3R-MoSe2
functional: HSE06+D3
conventional cell volume (hexagonal axes): 181.3 Å³
number of formula units Z: 3
volume per atom: 20.14 Å³

chalcopyrite ZnSnSb2
functional: PBE
unit cell volume (Z = 4): 519.1 Å³

Nb4Mo3Ru (Pmmm)
functional: PBEsol
unit-cell volume (8 atoms): 128.6 Å³

La3Ag2 (Fmmm)
functional: PBEsol
volume of the unit cell (20 atoms): 550.1 Å³

B6As3PSb2 (P1)
functional: PBEsol
conventional cell volume: 173.8 Å³
number of formula units Z: 1

Na3ICl2 (C2/c)
functional: PBEsol
cell volume V (24 atoms): 614.3 Å³
volume per atom: 25.60 Å³

FrCoFeF6 (Imma)
functional: r2SCAN+U
unit cell volume (Z = 4): 578.9 Å³

K2Mg3GeP4 (C222)
functional: PET-MAD-S 1.6 (machine-learned potential)
volume of the unit cell (Z = 2): 494.0 Å³